[r²SCAN shifted to the HSE06 gap] triclinic Cu6OF11 in P1, No. 1: calculated blueshift of the absorption onset from the bandgap = 0.15 eV, direct absorption edge (α = 10 μm⁻¹) = 2.37 eV, α_dir(589 nm) = 0.00 per μm, ideal solar cell efficiency for a 0.5 μm thick absorber with direct absorption only = 18.2 %
[r²SCAN] Mg2GeO4 in Imma, at 300 K: median mean free path of heat carriers = 96 nm, median heat-carrier speed = 4.7 km/s, median heat-carrier lifetime = 18 ps
[r²SCAN+rVV10] Fm-3m PbSe(111) on Pnma SrH2(001): work per unit area to separate the interface into two free surfaces = 0.44 J/m², shortest interfacial contact distance = 2.17 Å, interface dipole = 0.99 eV
[GGA-PBEsol] tetragonal PtS (remark: doubtful: two programs disagree under PBEsol): calculated minimum direct band gap = 0.456 eV [expt.: optical gap = 0.8 eV (300 K, direct)]
[r²SCAN+rVV10] trigonal FePd2O6 in P-31m, No. 162: magnetization M = 0.00 Bohr magnetons per atom
[r²SCAN+rVV10] I4/mcm Ba3SiO5(112) on Cmcm CaPtO3(110): shortest interfacial contact distance = 2.28 Å, interface dipole = -2.77 eV
[r²SCAN] Mg2IrIn3 in P63/mmc: Im ε_inter at ħω = 0.5 eV = 80, Im ε_inter at ħω = 0.75 eV = 39, Im ε_inter at ħω = 1 eV = 26, Im ε_inter at ħω = 1.25 eV = 20, Im ε_inter at ħω = 1.5 eV = 23, Im ε_inter at ħω = 2 eV = 22
[r²SCAN] tetragonal MgAu5Zn in P4/mmm, No. 123: plasma energy ħω_p = 7.66 eV, rms Fermi velocity ⟨v_F²⟩^(1/2) = 11.4 ×10⁵ m/s, resistivity–mean free path product (ρλ) = 9.98 ×10⁻¹⁶ Ω m², min. plasma freq. = 7.14 eV, highest plasma frequency ωp in any direction = 7.90 eV, ρλ product along the best axis = 9.26 ×10⁻¹⁶ Ω m²
[r²SCAN] trigonal NaSi2N3 in P31, No. 144: electronic contribution to the dielectric constant from r2SCAN = 3.94
[r²SCAN with HSE06 band edges] α-Si3N4 in P31c, No. 159, strontium substitutional on silicon, growth environment most conducive to this defect, lattice site 6c (0.08, 0.51, 0): charge-state +3 formation energy (EF at the VB maximum) = 4.05 eV, charge-state -1 formation energy (EF at the VB maximum) = 7.81 eV, charge-state -2 formation energy (EF at the VB maximum) = 10.99 eV
[r²SCAN] cubic LaReCdH6 in F-43m, No. 216: nearest-neighbour Re–H distance = 1.76 Å, nearest-neighbour Cd–H distance = 2.57 Å, nearest-neighbour La–H distance = 2.57 Å
[HSE06] rhombohedral CdSnF6 in R-3, No. 148, cadmium self-interstitial (remark: further charges may be stable): charge-state transition level (2+/1+) referenced to the VBM = 5.46 eV, charge-state transition level (2+/1+) under the CBM = 0.80 eV
[r²SCAN+SOC] wurtzite GaAs in P63mc, No. 186, holes (remark: The undoped crystal's own electrons and holes change the coefficient by 10 μV/K or more up to 10¹⁸ per cm³ at 900 K, and the second set's often at heavier doping and lower temperature too. Those values hang on the gap, and on giving electrons and holes the same relaxation time. r2SCAN usually makes a gap too narrow. HSE06 gives these bands a gap of 1.23 eV): Seebeck coefficient at 900 K and a carrier concentration of 1e+18 cm⁻³ = 551 μV/K, Seebeck coefficient at 900 K and a carrier concentration of 1e+19 cm⁻³ = 396 μV/K, Seebeck coefficient at 900 K and a carrier concentration of 1e+20 cm⁻³ = 216 μV/K, Seebeck coefficient at 900 K and a carrier concentration of 1e+21 cm⁻³ = 93 μV/K
[r²SCAN] monoclinic W3Al8 in C2/m, No. 12: solar absorptance at zero transmittance = 51 %, daylight transmission at 10 nm thickness = 18 %, spectral width of the indefinite-permittivity range = 0.00 eV, avg. Im ε_inter for λ from 800 to 2500 nm = 11
[r²SCAN] NiAs-type NiSe, calculated at 300 K: upper cut-off frequency enclosing 50% of the integrated spectral thermal conductivity κ(ω) for 100 nm grains = 106 1/cm, upper cut-off frequency enclosing 90% of the integrated spectral thermal conductivity κ(ω) for 100 nm grains = 166 1/cm
[r²SCAN] monoclinic Ni2IrZn8 in C2/m, No. 12: single-crystal elastic constant C46 = 17.7 GPa
[r²SCAN with HSE06 band edges] orthorhombic YVO4 in Cmcm, No. 63, chlorine substitutional on oxygen, Wyck. 8f, x/a = 0, y/b = 0.26, z/c = 0.06 (remark: further charges may be stable): unpaired electron number in the q = +1 state = 0.00, unpaired electron number in the q = 0 state = 1
[GGA-PBEsol] MgSn4S5 in I4/m (remark: without LO-TO splitting): highest Γ-point phonon frequency = 254 1/cm
[r²SCAN] La2Co2Ge2C in C2/m: single-crystal elastic constant C44 = 68.6 GPa, single-crystal elastic constant C55 = 36.8 GPa, single-crystal elastic constant C66 = 46.7 GPa, single-crystal elastic constant C15 = -2.4 GPa, single-crystal elastic constant C25 = 7.2 GPa, single-crystal elastic constant C35 = -26.0 GPa
[r²SCAN+rVV10] CuAu-ordered CuInTe2 in P-4m2: calculated spin-orbit-corrected direct band-gap energy = 0.17 eV [expt.: CuInTe2 (chalcopyrite, I-42d): band gap = 0.95 eV (298 K)]
[r²SCAN+rVV10] CsBa2LaPt2Zn2C12 in P-3m1: elastic shear modulus = 44 GPa, tensile modulus = 116 GPa
[r²SCAN+rVV10] BaHfS3 in R-3: hole effective mass mh* in the (001) plane = 1.8 mₑ, hole effective mass along the c axis = 0.93 mₑ
[r²SCAN with HSE06 band edges] ZnPtF6 in R-3, interstitial F, in the growth that favours it most (remark: further charges may be stable): defect formation energy at mid-gap = 2.22 eV
[r²SCAN+U] triclinic Zn2MnNbO6 in P1, No. 1: single-crystal elastic constant C44 = 65.1 GPa, single-crystal elastic constant C55 = 77.5 GPa, single-crystal elastic constant C66 = 86.8 GPa, single-crystal elastic constant C14 = 11.7 GPa, single-crystal elastic constant C15 = -15.7 GPa, single-crystal elastic constant C16 = 21.1 GPa
[r²SCAN] hexagonal Mg2Cu3In in P63/mmc, No. 194: N_3d(EF) of Cu in states/(eV·Cu atom) = 0.081, N_5s(EF) of In in states/(eV·In atom) = 0.064, N_5p(EF) of In in states/(eV·In atom) = 0.57
[HSE06] rhombohedral MgHgS2 in R-3m, No. 166: calculated smallest valence-to-conduction band separation at the same k-point = 3.02 eV, calculated band gap with SOC = 2.46 eV, calculated spin-orbit-corrected direct band-gap energy = 3.02 eV
[r²SCAN] orthorhombic TiW3 in Immm, No. 71: average volume per atom = 15.8 A^3/atom
[r²SCAN+rVV10] orthorhombic C12H8Br2N4Ni in Pnnm, No. 58: hole effective mass along the c axis = 0.42 mₑ
[r²SCAN] rhombohedral LaCoNi2Ga4 in R-3m, No. 166: enthalpy of formation = -0.45 eV per atom
[r²SCAN+U] monoclinic CaNiSi2O6 in C2/c, No. 15, calculated at 300 K: 3rd-order/2nd-order force ratio in percent for thermal displacements with classical statistics = 14, Γ_4ph as a percentage of Γ_total for heat-carrying phonons = 7, coherences' conductivity κC as a percentage of total lattice thermal conductivity = 7
[PBE0] triclinic FeAl8Si7O28 in P1, No. 1: ρ_calc = 3.22 g/cm3, ΔE vs. competing phases = 63 meV atom⁻¹
[r²SCAN] hexagonal Sr3SbBO3 in P63/mmc, No. 194: bulk elastic modulus = 57 GPa